Sc13Cu11B2O26 (space group P1), far pair; r2SCAN; d_min(B–B) 5.512 Å
KTlTe2 (space group I4/mcm); PBEsol; bulk elastic modulus 19 GPa
BaCdAsF (space group P4/nmm); r2SCAN; rms displacement of Ba along c at 298 K 0.108 Å; square root of the mean-square displacement (MSD) of Ba along an axis normal to c at 298 K 0.099 Å; rms displacement of Cd along c at 298 K 0.122 Å; square root of the mean-square displacement (MSD) of Cd along an axis normal to c at 298 K 0.105 Å; rms displacement of As along c at 298 K 0.105 Å; square root of the mean-square displacement (MSD) of As along an axis normal to c at 298 K 0.098 Å
Zr4AuZnC2 (space group P-6m2); r2SCAN; main component Vzz of the EFG tensor at Zn -12.0 ×10²¹ V/m²; zinc electric field gradient (EFG) asymmetry parameter 0.00; Zn quadrupolar coupling constant CQ (absolute value) 35.5 MHz; highest-frequency Zn NQR line 10.6 MHz; carbon electric field gradient (EFG) asymmetry parameter 0.00
YbSb2O4Cl (space group P4/mmm); HSE06; calculated minimum vertical gap between the valence and conduction bands 1.99 eV
ScCr(BO3)2 (space group R-3); r²SCAN+U; ab-plane effective electron mass 1.5 m_e; effective mass of electrons along the crystallographic c axis 1.4 m_e
Ag3PO4 (space group Pmn21); r2SCAN (remark: signs depend on the cell's orientation); piezoelectric modulus e15 0.03 C/m2; piezoelectric modulus e24 0.34 C/m2; piezoelectric modulus e31 0.44 C/m2; piezoelectric modulus e32 0.71 C/m2; piezoelectric modulus e33 -0.40 C/m2
CoRuHf3Si4 (space group Cm); PET-OMat-S (machine-learned potential); V/N 15.6 A^3/atom
Cs2AgCuBr4 (space group Fddd); r²SCAN+rVV10; distance to the convex hull 35 meV atom⁻¹; atomisation energy per atom 3.05 eV per atom; ρ_calc 4.63 g/cc
ZrNI (space group R-3m); r²SCAN with spin–orbit coupling (remark: The undoped crystal's own electrons and holes change the coefficient by 10 μV/K or more up to 10¹⁸ per cm³ at 600 K and up to 10¹⁹ at 900 K, and the second set's often at heavier doping and lower temperature too. Those values hang on the gap, and on giving electrons and holes the same relaxation time. r2SCAN usually makes a gap too narrow. HSE06 gives these bands a gap of 1.07 eV); intrinsic conductivity normalised by the relaxation time τ at room temperature 2.3e-05 ×10¹⁸ per Ω m s; intrinsic conductivity normalised by the relaxation time τ at 600 K 0.021 ×10¹⁸ per Ω m s; intrinsic conductivity normalised by the relaxation time τ at 900 K 0.24 ×10¹⁸ per Ω m s
Mn3Al (space group P63/mmc); r2SCAN; net magnetization 0.96 μB per atom
Cr2MnGaN (space group Pmm2); r2SCAN; worst-axis ρ0λ 30.6 ×10⁻¹⁶ Ω m²
K2Zr2O5 (space group Pnna); r²SCAN with spin–orbit coupling; spin splitting of the valence band 0.00 meV; k-linear spin-splitting coefficient of the valence band 0.00 eV Å; conduction-electron spin splitting 0.00 meV; linear spin-splitting coefficient of the conduction band 0.00 eV Å
BeO (space group P63mc), Ni migration by the interstitial mechanism, wurtzite, charge 0; r2SCAN; (0 0 1) in-plane migration barrier 0.45 eV; upper-bound migration barrier for 3D percolation 1.39 eV
(111)-oriented V7Ge surface (space group Pm-3), 3 V termination above Ge and, on the other side, V termination above 3 V; r2SCAN; mean surface energy γ 2.72 J/m2; average isotropic surface stress (positive = tensile) 1.6 N/m
LaWBO6 (space group P21); HSE06; calculated minimum vertical gap between the valence and conduction bands 5.79 eV
(001)-oriented CaFe2(P2O7)2 surface (space group P-1), a half-occupied layer of CaFe termination above O, from the bulk band edges; r²SCAN+U; VBM depth below vacuum 6.94 eV
KLiYF5 (space group P21/c); r2SCAN; bulk elastic modulus 56 GPa
NaAc(CO3)2 (space group Pmc21); r2SCAN; average Bader charge of Na 0.90 e; average Bader charge of Ac 2.41 e; average Bader charge of C 2.35 e; average Bader charge of O -1.34 e
TiTaNb2 (space group P4/mmm); r2SCAN; R(450 nm) 49 %; R(550 nm) 48 %; R(633 nm) 54 %; R(650 nm) 57 %
SnIrO4 (space group Cmmm); r2SCAN; worst-axis ρ0λ 220 ×10⁻¹⁶ Ω m²
K2CuP (space group Cmcm), p-type carriers; HSE06 with spin–orbit coupling; peak relaxation-time-normalized power factor at room temperature 8.6 ×10¹⁰ W/(m K² s); peak relaxation-time-normalized power factor at 600 K 18 ×10¹⁰ W/(m K² s); peak relaxation-time-normalized power factor at 900 K 25 ×10¹⁰ W/(m K² s)
FeCoPt (space group P63/mmc); r2SCAN; N(EF) with SOC 0.25 per eV per atom; cohesive energy per atom with spin-orbit coupling (SOC) 4.97 eV per atom
C13H13CuKN2O3S (space group P-1); r²SCAN+rVV10; bulk elastic modulus 16 GPa